{"formula": "CsCl-type AgSc", "case": "uniaxial [001] strain of +1%", "xc": "r²SCAN", "N(E) within ~0.2 eV of EF [states/eV per atom]": 0.714, "avg. Fermi velocity vF [10⁵ m/s]": 5.218, "isotropically averaged Drude plasma energy [eV]": 5.329, "in-plane Drude plasma frequency [eV]": 5.303, "unscreened plasma frequency along c [eV]": 5.380, "orientationally averaged ρλ figure of merit [10⁻¹⁶ Ω m²]": 10.14}
{"formula": "BeMg5P4", "sg": "P-3m1", "xc": "r²SCAN", "ρ [g cm⁻³]": 2.32, "formation energy ΔEcp relative to the most competing phases [meV per atom]": 83, "cohesive energy (E_coh) [eV atom⁻¹]": 3.27}
{"formula": "CsHBr2Cl2", "sg": "C2/m", "xc": "vdW-DF-cx", "ρ [g cm⁻³]": 3.42}
{"formula": "Zr2TaC3", "sg": "I4/mmm", "xc": "PET-OMAD-S (machine-learned potential)", "B0 [GPa]": 235}
{"formula": "burnt lime", "case": "pressure: 8 GPa", "xc": "r²SCAN", "conduction-band effective mass [m0]": 0.54, "observed": "CaO (phase not stated) at ambient pressure: electron mass = 0.5 m_e (700 K, Hall mobility)"}
{"formula": "Au2YSi2", "sg": "I4/mmm", "xc": "r²SCAN", "ρ [g cm⁻³]": 9.74, "cohesive energy (E_coh) [eV atom⁻¹]": 4.66, "DOS(EF) [per eV per atom]": 0.23}
{"formula": "SnSi2O6", "sg": "C222", "xc": "rigid-ion Morse (force field)", "cell volume per atom [A^3/atom]": 17}
{"formula": "NaCl-type calcium monoselenide", "case": "[001] axis strained by +3%, remaining dimensions unchanged", "xc": "WC", "computed VBM–CBM gap [eV]": 1.9, "observed": "unstrained CaSe (NaCl structure, Fm-3m): band gap = 3.85 eV (2 K, indirect, X-Gamma)"}
{"formula": "V2LuLaO8", "sg": "I-4m2", "xc": "LDA", "formation energy from the elements [eV atom⁻¹]": -3.3}
{"formula": "yttrium titanium oxysulfide", "sg": "I4/mmm", "xc": "r²SCAN", "ρ [g cm⁻³]": 4.25, "formation energy ΔEcp relative to the most competing phases [meV per atom]": -34, "cohesive energy (E_coh) [eV atom⁻¹]": 6.63}
{"formula": "LiLa2BiI6", "sg": "Cm", "xc": "r2SCAN+D4", "formation energy from the elements [eV atom⁻¹]": -1.5}
{"formula": "dichlorodioxomolybdenum(VI)", "sg": "Fmm2", "xc": "r2SCAN+rVV10", "computed VBM–CBM gap [eV]": 2.5}
{"formula": "Tl2TiCl6", "sg": "Fm-3m", "xc": "HSE06", "computed minimum vertical gap between the valence and conduction bands [eV]": 3.23}
{"formula": "calcium metaborate", "sg": "Ama2", "xc": "r²SCAN", "ρ [g cm⁻³]": 3.32, "formation energy ΔEcp relative to the most competing phases [meV per atom]": 44, "cohesive energy (E_coh) [eV atom⁻¹]": 6.58, "observed": "CaB2O4 (calciborite, Pccn): density = 2.885 g/cm³ (X-ray density)"}
{"formula": "H–Si–Si–CCH dimers at −0.5% strain", "xc": "VASP (PBE, half hole)", "Si 2p binding energy shift of the left atom [eV]": 0.27, "ΔBE(Si 2p, right atom) [eV]": 0.55}
{"formula": "Nd3N2Se", "sg": "P-3m1", "xc": "a learned potential, quasi-harmonic to first order, on a structure that the potential relaxed and DFT didn't", "linear thermal expansion coefficient αc at 300 K calculated with a machine learning interatomic potential [ppm/°C]": 7.1}
{"formula": "AlMg3La2", "sg": "P6_3/mmc", "xc": "PBEsol with the coupling to phonons", "γ [mJ/(mol K²)]": 27.64}
{"formula": "BeCN2", "sg": "Pc", "xc": "r²SCAN", "remark": "without LO-TO splitting", "highest Γ-point phonon frequency [cm⁻¹]": 1569}
{"formula": "Al3Ni2", "sg": "P-3m1", "case": "same cell size and shape as Pt2Al3", "xc": "PBEsol", "ρ0λ along c [10⁻¹⁶ Ω m²]": 21.62}
{"formula": "Na2CuFeO4", "sg": "R-3m", "xc": "r2SCAN+U", "ρ [g cm⁻³]": 4.61, "formation energy ΔEcp relative to the most competing phases [meV per atom]": 22}
{"formula": "ScNbSnB2", "sg": "P3m1", "case": "temperature: 1200", "xc": "PET-MAD, by classical dynamics at 300 K", "linear expansion coefficient α at 300 K from uMLIP molecular dynamics [ppm/°C]": 10.0}
{"formula": "As", "sg": "Pmma", "xc": "r²SCAN", "ρ [g cm⁻³]": 5.11, "formation energy ΔEcp relative to the most competing phases [meV per atom]": 33, "cohesive energy (E_coh) [eV atom⁻¹]": 2.85, "DOS(EF) [per eV per atom]": 0.09, "observed": "As (R-3m): cohesive energy = 302.5 kJ/mol (enthalpy of atomisation); As (grey, R-3m): density = 5.78 g/cm³ (293 K)"}
{"formula": "Tl7Pd3", "sg": "P6_3mc", "xc": "a learned potential, at 300 K with vibrations, on a structure that the potential relaxed and DFT didn't", "mean atomic volume at T = 300 K from a machine-learned force field with lattice vibrations [A^3/atom]": 22.55}
{"formula": "NaGeNbO5", "sg": "Cc", "xc": "at 0 K, r2SCAN+rVV10", "maximum clamped Pockels coefficient r^S [pm/V]": 32.81, "largest product of refractive index cubed and clamped Pockels coefficient [pm/V]": 276.8, "clamped (n³r/ε)_max with ε along the field [pm/V]": 10.47}